Simulation summary

ScTaSe2S2 (space group C2/m) by vdW-DF3-opt2 → cell volume V (Z = 2) 265.4 Å³
Ni3TeO6 (space group R3) by AM05 → cell volume V (hexagonal axes) 306.3 Å³, number of formula units Z 3
BaPtAl intermetallic (space group P2_13) by r2SCAN → cell volume V (12 atoms) 327.5 Å³
Hf2Ta2Pb2C3 (hafnium tantalum lead carbide) (space group R-3m) by r2SCAN → cell volume V (hexagonal axes, 27 atoms) 450.1 Å³
PtAu2Ag4 intermetallic (space group Cmmm) by MACE-MPA-0 (machine-learned potential) → cell volume V 250.5 Å³, number of atoms in the cell 14
NiP2 (nickel phosphide) (space group Pnnm) by PET-OMat-S (machine-learned potential) → cell volume V 83.59 Å³, number of atoms in the cell 6
Cr4SnS8 (space group F-43m) by PET-OMat-S (machine-learned potential) → cell volume V (Z = 4) 1045 Å³
Pt2Ga2Sn intermetallic (space group P-3m1) by PBEsol → cell volume V 89.92 Å³, number of atoms in the cell 5
Eu2H3I (space group P-3m1) by r2SCAN → cell volume V (Z = 1) 109.9 Å³
Ti6SnSb2 (titanium tin antimonide) (space group P-62m) by SevenNet-l3i5 (machine-learned potential) (remark: doubtful: it relaxed to a cell whose proportions differ from the given one's by over 8%) → cell volume V (9 atoms) 169.4 Å³
Ge2AlTaO6 (space group Fm-3m) by MACE-MPA-0 (machine-learned potential) → cell volume V 464.4 Å³, number of atoms in the cell 40
TiRb2ClBr5 (space group I4mm) by PBEsol → cell volume V (18 atoms) 551.2 Å³
Ag2TeCl6 (space group P-31m) by r2SCAN+rVV10 → cell volume V (9 atoms) 222.1 Å³
SnGe2Sb2S6 (space group R3m) by rev-vdW-DF2 → cell volume V (hexagonal axes, 33 atoms) 767.5 Å³
Pb2TiO4 (lead titanium oxide) (space group Imm2) by r2SCAN → cell volume V (Z = 2) 216.4 Å³, volume per atom 15.46 Å³
YZrSnC (yttrium zirconium tin carbide) (space group P6_3mc) by PBEsol → cell volume V 155.1 Å³, number of atoms in the cell 8, volume per atom 19.38 Å³